Calculated properties

the (110) rock-salt PaN surface (outermost layer half a layer of PaN, subsurface PaN) was studied in r²SCAN, where its tensile surface stress averaged over directions equals 2.7 N/m.
The (103) surface of BaZn2P2 in I4/mmm (ending in Zn over P) was studied in r²SCAN, where its tensile surface stress averaged over directions equals 0.9 N/m.
the (100) Sr3CaIr2O9 surface in P2_1/c, #14 (outermost layer half a layer of Ca, subsurface O and Sr) was studied in r²SCAN, where its tensile surface stress averaged over directions equals 0.9 N/m.
Within r²SCAN, the (110) surface of Sc2S in P4/nmm (ending in Sc2S over Sc2S) is found to have a tensile surface stress averaged over directions of 0.9 N/m.
the (10-10) Ti2SnC MAX phase surface in P6_3/mmc, #194 (outermost layer Sn (out of Ti2Sn), subsurface 2 Ti (out of Ti2Sn) and 2 C) was studied in r²SCAN, where its tensile surface stress averaged over directions equals 1.9 N/m.
the (0001) ZrCuGa surface in P6_3/mmc, #194 (outermost layer half a layer of Zr, subsurface CuGa) was studied in r²SCAN, where its tensile surface stress averaged over directions equals -0.5 N/m.
the (11-1) Ba8Ni6N7 surface in C2/c, #15 (outermost layer half a layer of Ba, subsurface BaNi and N) was studied in r²SCAN, where its tensile surface stress averaged over directions equals 0.5 N/m.
the (10-11) Mg5Pd2 surface in P6_3/mmc, #194 (outermost layer half a layer of Mg, subsurface Mg and 2 Pd) was studied in r²SCAN, where its tensile surface stress averaged over directions equals 0.4 N/m.